cubic WBe22 [Fd-3m], (100)-oriented surface, outermost layer half a layer of Be, subsurface Be by r2SCAN → work function 4.89 eV
tetragonal CdO [P42/mnm] by r2SCAN → mean Bader basin volume (Cd) 18.5 Å³, mean Bader basin volume (O) 15.5 Å³
amorphous Ti88Sc12 oxide by r²SCAN+rVV10 (remark: a learned potential made the glass) → density 3.91 g/cm³
tetragonal CaTaVIr2 [I-4m2] by r2SCAN → shear modulus 53.6 GPa, Young's modulus 145 GPa, Poisson ratio 0.35, density 11.2 g/cm³, hydrostatic bulk modulus 160 GPa, universal anisotropy index 0.05